- L-Mg2NF, fluorine self-interstitial (F_i): r2SCAN with HSE06 band edges trap level E_t − E_v (0/−) 1.17 eV, trap depth E_c − E_t (0/−) 2.43 eV
- orthorhombic PNF2 (space group Cmc21, no. 36), nitrogen-site carbon (C_N): DFT-HSE06 trap level E_t − E_v (+/0) 0.64 eV, trap depth E_c − E_t (+/0) 7.02 eV, trap level E_t − E_v (0/−) 3.57 eV, trap depth E_c − E_t (0/−) 4.09 eV
- 4H-SiC (space group P63mc), Sb on C's site, site 2b at 1/3 2/3 0.44: r2SCAN with HSE06 band edges (remark: further charges may be stable) trap level E_t − E_v (+/0) 3.04 eV, trap depth E_c − E_t (+/0) 0.11 eV
- Sn3F8 (space group P21/c), F vacancy, site 4e at 0.27 0.69 0.46: r2SCAN+rVV10 with HSE06 band edges (remark: further charges may be stable) trap level E_t − E_v (+/−) 1.97 eV, trap depth E_c − E_t (+/−) 2.53 eV
- orthorhombic HfSnO4 (space group Cmmm, no. 65), hafnium-site manganese (Mn_Hf): DFT-HSE06 trap level E_t − E_v (0/−) 2.01 eV, trap depth E_c − E_t (0/−) 2.10 eV, trap level E_t − E_v (−/2−) 2.98 eV, trap depth E_c − E_t (−/2−) 1.14 eV
- molybdenite (molybdenum disulphide) (space group P63/mmc, no. 194), chlorine–nitrogen defect pair (Cl_S–N_S): DFT-HSE06 trap level E_t − E_v (0/−) 1.32 eV, trap depth E_c − E_t (0/−) 0.12 eV
- monoclinic BaMg3TiN4 (space group Cm, no. 8), missing titanium atom (V_Ti): r2SCAN with HSE06 band edges (remark: further charges may be stable) trap level E_t − E_v (3−/4−) 2.37 eV, trap depth E_c − E_t (3−/4−) 0.96 eV
- cubic ordered In0.75Ga0.25P (space group P-43m, no. 215), phosphorus on the gallium site (P_Ga): DD-RSH-CAM trap level E_t − E_v (2+/+) 1.06 eV, trap depth E_c − E_t (2+/+) 0.55 eV, trap level E_t − E_v (+/0) 1.21 eV, trap depth E_c − E_t (+/0) 0.41 eV
- triclinic La4Bi2O9 (space group P1, no. 1), missing lanthanum atom (V_La), 1a (0.05, 0.68, 0.36): DFT-HSE06 trap level E_t − E_v (0/3−) 1.60 eV, trap depth E_c − E_t (0/3−) 2.01 eV
- HoAsO4 (space group I41/amd), interstitial O: DFT-HSE06 (remark: 4f levels left out) trap level E_t − E_v (2+/+) 0.43 eV, trap depth E_c − E_t (2+/+) 5.64 eV, trap level E_t − E_v (+/0) 1.38 eV, trap depth E_c − E_t (+/0) 4.69 eV, trap level E_t − E_v (0/−) 3.32 eV, trap depth E_c − E_t (0/−) 2.76 eV
- β-magnesium molybdate (space group C2/m, no. 12), missing oxygen atom (V_O), Wyckoff position 8j (0.14, 0.36, 0.61): DD-RSH-CAM trap level E_t − E_v (2+/+) 4.03 eV, trap depth E_c − E_t (2+/+) 3.16 eV, trap level E_t − E_v (+/0) 4.95 eV, trap depth E_c − E_t (+/0) 2.24 eV
- trigonal zinc sulphide (space group P3m1, no. 156), zinc-site lithium (Li_Zn), Wyck. 1b, frac. coords. 1/3 2/3 0.13: DD-RSH-CAM (remark: further charges may be stable) trap level E_t − E_v (+/0) 0.37 eV, trap depth E_c − E_t (+/0) 3.72 eV, trap level E_t − E_v (0/−) 0.60 eV, trap depth E_c − E_t (0/−) 3.50 eV [experimental value: ZnS (phase not stated): defect level above the valence band = 150 meV (for Li, acceptor)]
- rhombohedral ZnAlAsSe (space group R3m, no. 160), aluminum-site magnesium (Mg_Al): r2SCAN with HSE06 band edges trap level E_t − E_v (0/−) 0.08 eV, trap depth E_c − E_t (0/−) 2.34 eV
- Pr5Si2O8(SeO3)3F (space group P-1), Pr vacancy, site 2i at 0.35 0.47 0.26: r2SCAN with HSE06 band edges (remark: further charges may be stable; 4f levels left out) trap level E_t − E_v (3+/+) 0.22 eV, trap depth E_c − E_t (3+/+) 5.37 eV, trap level E_t − E_v (+/−) 0.94 eV, trap depth E_c − E_t (+/−) 4.64 eV, trap level E_t − E_v (2−/3−) 2.23 eV, trap depth E_c − E_t (2−/3−) 3.36 eV
- cubic cesium hexachlorogermanate (space group Fm-3m, no. 225), missing cesium atom (V_Cs): r2SCAN+rVV10 with HSE06 band edges trap level E_t − E_v (0/−) 1.57 eV, trap depth E_c − E_t (0/−) 1.89 eV
- rhombohedral K2Cd(SeO3)2 (space group R-3m, no. 166), oxygen-site nitrogen (N_O): DFT-HSE06 trap level E_t − E_v (+/0) 0.95 eV, trap depth E_c − E_t (+/0) 4.52 eV, trap level E_t − E_v (0/−) 2.27 eV, trap depth E_c − E_t (0/−) 3.20 eV